Computed values

Task: estimate the G0W0@r2SCAN, with spin-orbit coupling where it matters, averaged at 300 K, over all directions result for BiNbO₄ in C2/c, No. 15 (start: r²SCAN, carriers: holes).
Answer: direction-averaged hole mass from G0W0 0.84 mₑ

Q: What does G0W0@r2SCAN, with spin-orbit coupling where it matters, averaged at 300 K, over all directions give for ordered GaSb₀.₅P₀.₅ in I4̄2d, No. 122?
A: The direction-averaged hole mass from G0W0 is 0.394 mₑ.